Simulation summary

| crystal | symmetry | theory | remark | result |
|---|---|---|---|---|
| Ba8PtGa2 | C2/m, monoclinic | DFT-r2SCAN | - | convex hull distance ΔE_hull 62 meV atom⁻¹; cohesive energy (E_coh) 2.85 eV/atom; total DOS at the Fermi energy 0.58 per eV per atom; γ_bare 15.0 mJ/(mol K²); crystallographic density Dx 5.17 g/cm3; formation energy with SOC -0.321 eV/atom |
| Hf2MnIn | P4/mmm, tetragonal | PBEsol+DMFT | - | Sommerfeld coefficient γ 4.764 mJ/(mol K²) |
| CaPdGa2 | Cmcm, orthorhombic | DFT-r2SCAN | - | convex hull distance ΔE_hull 6 meV atom⁻¹; cohesive energy (E_coh) 3.67 eV/atom; total DOS at the Fermi energy 0.41 per eV per atom; γ_bare 3.92 mJ/(mol K²); crystallographic density Dx 6.26 g/cm3 |
| Rb2LaThS4 | P2/m, monoclinic | r²SCAN+rVV10 | - | convex hull distance ΔE_hull 39 meV atom⁻¹; cohesive energy (E_coh) 5.12 eV/atom; total DOS at the Fermi energy 0.53 per eV per atom; γ_bare 10.00 mJ/(mol K²); crystallographic density Dx 4.76 g/cm3; formation energy with SOC -2.048 eV/atom |
| Zr2VZn | P4/mmm, tetragonal | DFT-r2SCAN | - | convex hull distance ΔE_hull 0.0 meV atom⁻¹; cohesive energy (E_coh) 4.56 eV/atom; total DOS at the Fermi energy 0.37 per eV per atom; γ_bare 3.52 mJ/(mol K²); crystallographic density Dx 6.54 g/cm3 |
| amorphous W50B40Ta10 | - | DFT-r2SCAN | a learned potential made the glass | S_vib(300 K) 3.01 k_B per atom; zero-point energy 58.5 meV atom⁻¹ |
| Cr2FeB2 | Immm, orthorhombic | DFT-r2SCAN | - | convex hull distance ΔE_hull 100 meV atom⁻¹; cohesive energy (E_coh) 5.04 eV/atom; total DOS at the Fermi energy 0.41 per eV per atom; γ_bare 4.80 mJ/(mol K²); crystallographic density Dx 6.75 g/cm3 |
| Zr5Ir3 | P63/mcm | DFT-r2SCAN | - | S_vib at 50 K 40.0 J/(mol K); S_vib at 100 K 120.0 J/(mol K); S_vib at 200 K 237.6 J/(mol K); S_vib at 298 K 312.8 J/(mol K); S_vib at 600 K 449.6 J/(mol K); S_vib at 1000 K 550.4 J/(mol K) |
| Ta4Ir5Sb5 | I-4 | DFT-r2SCAN | - | constant-volume heat capacity at 50 K 104 J/(mol K); constant-volume heat capacity at 100 K 235 J/(mol K); constant-volume heat capacity at 200 K 314 J/(mol K); constant-volume heat capacity at 298 K 333 J/(mol K); constant-volume heat capacity at 600 K 344 J/(mol K); constant-volume heat capacity at 1000 K 347 J/(mol K) |
| Gd5Mg3 | P4/mmm, tetragonal | DFT-r2SCAN | - | convex hull distance ΔE_hull 5 meV atom⁻¹; cohesive energy (E_coh) 3.22 eV/atom; total DOS at the Fermi energy 0.70 per eV per atom; γ_bare 13.20 mJ/(mol K²); crystallographic density Dx 5.96 g/cm3 |
| Ba5Ir2 | C2/c | DFT-r2SCAN | - | convex hull distance ΔE_hull 70 meV atom⁻¹; cohesive energy (E_coh) 3.66 eV/atom; total DOS at the Fermi energy 0.61 per eV per atom; γ_bare 10.08 mJ/(mol K²); crystallographic density Dx 6.67 g/cm3; formation energy with SOC -0.142 eV/atom |
| Sc2FeSi2 | P4/mbm | DFT-r2SCAN | - | convex hull distance ΔE_hull 76 meV atom⁻¹; cohesive energy (E_coh) 5.06 eV/atom; total DOS at the Fermi energy 0.42 per eV per atom; γ_bare 4.95 mJ/(mol K²); crystallographic density Dx 4.08 g/cm3 |